Calculated properties

r2SCAN+D3(BJ) run on HfZr2PtSe8 in Pm finished: cell volume V = 290.8 Å³, number of formula units Z = 1
DFT (r2SCAN) run on hexagonal Zn4InScO7 in P6_3/mmc finished: cell volume V (26 atoms) = 322.6 Å³, volume per atom = 12.41 Å³
DFT-PBE run on K2ReF4Cl2 in P4/mmm finished: cell volume V (Z = 1) = 201.4 Å³, volume per atom = 22.37 Å³
hybrid DFT (HSE06) run on cubic NbCoCu4 in F-43m finished: cell volume V (Z = 4) = 297.6 Å³, volume per atom = 12.40 Å³
DFT-PBEsol run on orthorhombic BeMn2O3 in Imm2 (remark: not the ground state) finished: cell volume V (Z = 2) = 128.4 Å³
DFT-PBEsol run on cubic GaN finished: cell volume V (Z = 4) = 91.02 Å³
PET-MAD-S 1.6 (machine-learned potential) run on orthorhombic Hg3ZnTe4 in Amm2 finished: cell volume V = 538.5 Å³, number of atoms in the cell = 16
DFT (r2SCAN) run on tetragonal Lu2FeAl4Ge2 in I4/mmm finished: cell volume V = 319.9 Å³, number of formula units Z = 2
DFT-PBEsol run on zinc blende VN (remark: not the ground state) finished: cell volume V (Z = 4) = 84.81 Å³, volume per atom = 10.60 Å³
DFT-PBEsol run on cubic IrSn2 in Fm-3m finished: cell volume V = 254.5 Å³, number of atoms in the cell = 12
DFT-PBEsol run on rhombohedral InGaMgO4 in R3m finished: cell volume V (hexagonal axes) = 244.8 Å³, number of formula units Z = 3
SevenNet-0 (machine-learned potential) run on MgGa2Se4 in P-42m finished: cell volume V (Z = 1) = 184.2 Å³
DFT (r2SCAN) run on triclinic NaPb3PmO5 in P-1 finished: cell volume V (40 atoms) = 797.2 Å³, volume per atom = 19.93 Å³
DFT (r2SCAN) run on rhombohedral MnFe3Co2Si2 in R3m finished: cell volume V (hexagonal axes, Z = 3) = 257.8 Å³
DFT (r2SCAN) run on orthorhombic Ti3Sn in Cmcm finished: cell volume V (16 atoms) = 288.8 Å³, volume per atom = 18.05 Å³
r2SCAN+rVV10 run on monoclinic K2AgCuCl6 in P2_1/c finished: cell volume V (Z = 2) = 474.0 Å³